Simulation summary

Calculations on calcite-type gallium orthoborate in #167 with PET-OMat-S (machine-learned potential) yield a unit cell volume (hexagonal axes) of 267.9 Å³ and a number of atoms in the cell of 30.
Calculations on SnSiO4 in I-4 with MACE-MPA-0+D3(BJ) (machine-learned potential) yield a unit cell volume of 213.1 Å³, a number of formula units Z of 2 and a volume per atom of 17.76 Å³.